First-principles data

- tetragonal Mg3Zn2S5 [I-4m2]: SevenNet-l3i5 (machine-learned potential) cell volume 439.0 Å³, number of formula units Z 2
- Fe4CoNi3Pt4 [Imm2]: EAM (force field) cell volume (24 atoms) 282.9 Å³